With r²SCAN, we obtain for Ta5Ru6Rh (Immm, #71) a bulk modulus of 274 GPa.
With HSE, we obtain for HfTi2Ga4 (Immm, #71) a bulk modulus of 125 GPa.
Calculations on Hf2S (C2/m, #12) with r²SCAN yield a bulk modulus of 101 GPa.
With GGA-PBEsol, we obtain for In3GaP2Sb2 (Pmm2, #25) a bulk modulus of 55 GPa.
With r²SCAN, we obtain for CoRuAlGe (F-43m, #216) a bulk modulus of 204 GPa.
Calculations on Mg2PdAl3 (R-3m) with r²SCAN yield a bulk modulus of 90 GPa.
With r²SCAN, we obtain for MgZrRhAl (F-43m) a bulk modulus of 133 GPa.
Calculations on La4ScIn3 (I4/mmm, #139) with r²SCAN yield a bulk modulus of 41 GPa.
Calculations on SrAuZn2Sn (Imm2) with GGA-PBEsol yield a bulk modulus of 65 GPa.
With PBEsol+U, we obtain for Zn3AsPO8 (P1, #1) a bulk modulus of 84 GPa.
Calculations on BaNiAl (P213, #198) with r²SCAN yield a bulk modulus of 46 GPa.
Calculations on BiMg2FeO6 (R3) with r²SCAN yield a bulk modulus of 160 GPa.
With r²SCAN, we obtain for Li4CoNi2CuSn4 (P21/m, #11) a bulk modulus of 66 GPa.
With r²SCAN, we obtain for LiSrSb (Pnma) a bulk modulus of 36 GPa.
With r²SCAN, we obtain for Sr3Al3Si2 (Cmcm, #63) a bulk modulus of 47 GPa.
With r²SCAN, we obtain for AuRhSe4 (P2/m, #10) a bulk modulus of 51 GPa.